DFT results

Crystal  Space group  Case  experiment  Method  Result
SrMg$_2$As$_2$  P-3m1, no. 164  -  -  r2SCAN  net spin moment 0.0 μB/atom
oldhamite (calcium sulfide)  -  -  density = 2.58 g/cm³ (oldhamite, cubic), cohesive energy = 222 kcal/mol  r2SCAN+rVV10  crystallographic density D$_x$ 2.62 g/cm^3; energy relative to competing phases -399 meV per atom; cohesive energy of the solid 5.13 eV per atom
V$_4$O$_3$(PO$_4$)$_2$  P-1, no. 2  -  -  r2SCAN+rVV10  maximum atomic magnetic moment μ$_{max}$ 1.55 μ_B; μ$_{0M}$ 0.00 T; lowest energy among non-FM spin configurations, referenced to FM -1 meV per magnetic atom
Sr$_2$PbO$_3$  Immm, no. 71  -  -  PBEsol  ΔE$_f$ -2.0 eV per atom
calcium pyroniobate (Ca$_2$Nb$_2$O$_7$)  Cc, no. 9  -  Ca2Nb2O7 (phase not stated): static permittivity = 46  HSE06  ε$_s$ 83
silicon carbide (SiC)  P3m1, no. 156  -  SiC (hexagonal, P63mc): density = 3.21 g/cm³ (293 K)  PBEsol  lattice parameter a 3.080 Å; c 12.60 Å; crystallographic density D$_x$ 3.216 g/cm^3; average nearest-neighbour interatomic distance 1.886 Å; minimum first-shell distance around Si 1.885 Å; longest Si bond length in the first coordination shell 1.895 Å
vanadium(III) oxyfluoride (VOF)  Pmmn, no. 59  isolated sheet, 1 layer  -  PBE+D3(BJ)  energy of cleavage 0.4 J/m²
CrFeB$_2$  I4$_1$md, no. 109  -  -  r2SCAN  crystallographic density D$_x$ 6.54 g/cm^3; energy relative to competing phases 13 meV per atom; cohesive energy of the solid 5.47 eV per atom; DOS at E$_F$ 0.43 per eV per atom